Computed values

r2SCAN run on TiCd (P4/nmm) finished: density of states within about 0.2 eV of the Fermi energy = 0.550 states/eV per atom, polarization-averaged intraband plasma energy = 4.268 eV, basal-plane Drude plasma energy ħω_p = 4.486 eV, intraband plasma frequency ωp (E ∥ c) = 3.794 eV, direction-averaged ρλ = 15.78 10⁻¹⁶ Ω m², in-plane ρλ product = 13.99 10⁻¹⁶ Ω m²
r2SCAN+rVV10 run on potassium ruthenium phosphide KRuP (P4/nmm) finished: magnetization M = 0.00 μ_B/atom